Calculated properties

Within r²SCAN, Ba₃SbBO₃ (space group P6₃/mmc) is found to have a net magnetisation of 0.00 μB per formula unit.
Within r²SCAN, ZrBaN₂ (space group P4/nmm) is found to have a magnetic moment of 0.00 μB per formula unit.
Within DFT-LDA, MnNi6Ga (space group P-6m2) (remark: another spin order may be lower) is found to have a magnetic moment of 4.62 μB per formula unit.
Within r²SCAN, YSrNaH₆ (space group P3) is found to have a magnetic moment of 0.00 μB/formula unit.
Within r²SCAN, Sn₂NbTi₃Mg₂ (space group Pmm2) is found to have a magnetic moment per formula unit of 0.46 μB.
Within r2SCAN+rVV10, SnGa₄Ba₄Se₁₂ (space group P-42₁c) is found to have a total magnetic moment per formula unit of 0.00 μB.
Within r²SCAN, GaBF4 (space group I-42m) is found to have a total spin moment of 0.00 μB per formula unit.
Within r2SCAN+U, NiSrF₅ (space group C2/c) is found to have a total spin moment of 0.00 μB/formula unit.